Ca3NBi (space group P63/mmc) by LDA -> calculated smallest direct gap 0.469 eV
Ba2Pd6BiAs (space group R-3m) by r2SCAN -> shear modulus 19.3 GPa, Young's modulus 53.5 GPa, Poisson ratio 0.39, density 8.40 g/cm³, hydrostatic bulk modulus 77.4 GPa, universal anisotropy index 1.5
Ba2Zn3 (space group Immm) by r2SCAN -> plasma frequency 3.26 eV, rms Fermi velocity 4.69 ×10⁵ m/s, resistivity times mean free path 23.2 ×10⁻¹⁶ Ω m², lowest plasma frequency 2.30 eV, highest plasma frequency 3.83 eV, resistivity times mean free path along best axis 18.4 ×10⁻¹⁶ Ω m²
Sn2ZrSSe5 (space group P3m1) by rVV10 -> mean electron mass 0.43 electron masses
HgZnS2 (space group P-4m2), zinc antisite on the mercury site, defect formation energy minimized over growth conditions by r2SCAN with HSE06 band edges -> formation energy with Fermi level in mid gap -0.05 eV
Ag2BeGeO4 (space group I-4) by HSE06 -> calculated least direct gap 2.52 eV
Mg5Ag5Zn2 (space group R-3m) by r2SCAN -> interband ε2 (0.5 eV) 114, interband ε2 (0.75 eV) 62, interband ε2 (1 eV) 37, interband ε2 (1.25 eV) 18, interband ε2 (1.5 eV) 9.3, interband ε2 (2 eV) 10
Cu4In (space group I4/m) by r2SCAN -> plasma frequency 9.01 eV, rms Fermi velocity 11.8 ×10⁵ m/s, resistivity times mean free path 7.40 ×10⁻¹⁶ Ω m², lowest plasma frequency 8.99 eV, highest plasma frequency 9.01 eV, resistivity times mean free path along best axis 7.40 ×10⁻¹⁶ Ω m²
LaPt2B (space group P6_222) by r2SCAN -> plasma energy 2.7 eV, root mean square Fermi speed 0.44 ×10⁶ m/s, states of both spins at Fermi level 0.26 per eV per atom, electron phonon coupling lambda 0.31, transport electron phonon coupling 0.32, phonon energy below which half of the transport coupling lies 9.8 meV
pyrite-type MgSe2, oxygen replacing selenium by HSE06 -> transition level above valence band (0/-1) 1.35 eV, transition level below conduction band (0/-1) 1.29 eV, transition level above valence band (-1/-2) 1.42 eV, transition level below conduction band (-1/-2) 1.22 eV
Cs6Co3Br14 (space group P1) by r2SCAN+U+rVV10 -> electrons per atom (filled shells, Cs 5p) 6.0, band centre from the Fermi level (filled shells, Cs 5p) -6.69 eV, electrons per atom (filled shells, Co 3d) 7.3, band centre from the Fermi level (filled shells, Co 3d) -3.27 eV, electrons per atom (filled shells, Br 4p) 5.6, band centre from the Fermi level (filled shells, Br 4p) -1.29 eV
C16H24Br2O8 (space group P-1) by r2SCAN+rVV10 shifted to the HSE06 gap -> refractive index at 589 nm (at 38° from b) 1.60, refractive index at 589 nm (at 42° from a) 1.72, refractive index at 589 nm (at 19° from c) 1.80
BaIr2Zn2 (space group I4/mmm) by r2SCAN -> quadrupole coupling size (Zn) 5.61 MHz, highest NQR line (Zn) 1.68 MHz
Mg5Bi (space group R32) by r2SCAN -> resistivity times mean free path along worst axis 12.9 ×10⁻¹⁶ Ω m²
Ca2ThSi8O20 (space group I422) by r2SCAN with HSE06 band edges -> p type limit above valence band 1.68 eV
La6SbAs3P2 (space group C2/m) by r2SCAN+rVV10 -> field gradient Vzz (Sb) -0.66 ×10²¹ V/m², field gradient's asymmetry (Sb) 0.75, quadrupole coupling size (Sb) 8.73 MHz, highest NQR line (Sb) 2.41 MHz, field gradient Vzz (P) -0.15 ×10²¹ V/m², field gradient's asymmetry (P) 0.28
Hf2TiZnN (space group P4/mmm) by r2SCAN -> states at Fermi level with spin-orbit coupling 0.48 per eV per atom, cohesive energy with spin-orbit coupling 5.48 eV/atom
CuSn2As3 (space group Cc) by r2SCAN+rVV10 -> rms displacement at 298 K (Cu, a) 0.120 Å, rms displacement at 298 K (Cu, b) 0.118 Å, rms displacement at 298 K (Cu, c) 0.115 Å, rms displacement at 298 K (Sn, a) 0.104 Å, rms displacement at 298 K (Sn, b) 0.103 Å, rms displacement at 298 K (Sn, c) 0.105 Å
IrV3O9(001) slab (space group C2/c), terminated by half a plane of IrO, with O beneath, from the bulk band edges by HSE06 -> surface electron affinity 5.16 eV
stumpflite (PtSb) by r2SCAN -> percent change of axes for 1 percent of volume (a) 0.37, percent change of axes for 1 percent of volume (c) 0.25
BaPdIn (space group P2_13) by r2SCAN -> bulk modulus 40 GPa
FeRh4Si2 (space group R-3m) by r2SCAN (remark: the magnetic order is undecided) -> net moment 0.61 μB per atom
CaLa2Te3 (space group P-3m1) by WC -> density of states within about 0.2 eV of the Fermi level 0.506 states/eV per atom
FrK2Cu3P2 (space group R-3m) by r2SCAN+rVV10 -> volume 24.4 Å³ per atom
Ca2PbO4 (space group Pbam) by r2SCAN (on a learned potential's structures, which DFT didn't relax again where its forces were small, with any size correction from that potential's own relaxations) -> migration barrier for interstitial Cu along the easiest path 0.843 eV
Cs2PtCl4F2 (space group I4/mmm) by r2SCAN+rVV10 -> electrons per atom (filled shells, F 2p) 5.6, band centre from the valence band top (filled shells, F 2p) -3.05 eV
TaVPt8 (space group Cmmm) by HSE06 -> calculated band gap 0.00 eV
Ti4TaC5 (space group I4/m) by r2SCAN -> calculated band gap with spin-orbit coupling 0.00 eV
scheelite-type barium molybdate by r2SCAN with spin–orbit coupling -> valence spin splitting 0.00 meV, valence spin splitting coefficient α 0.00 eV Å, conduction spin splitting 0.00 meV, conduction spin splitting coefficient α 0.00 eV Å
ferric titanate (Fe2TiO5) (space group C2/c), absolute temperature 300 K by r2SCAN+U -> lattice thermal conductivity within one 100 nm grain (a) 3.4 W/(m K), lattice thermal conductivity within one 100 nm grain (b) 3.9 W/(m K), lattice thermal conductivity within one 100 nm grain (c) 4.2 W/(m K)
Ba2TaS2Se2 (space group I4/mmm) by v2-sregTM -> density of states within about 0.2 eV of the Fermi level 0.505 states/eV per atom
KPuO2(CO3) (space group P63/mmc) by HSE06 -> electronic permittivity 2.80, refractive index 1.67, birefringence 0.035, reflectance below the gap 0.063, electronic polarisability 9.99 Å³ per formula unit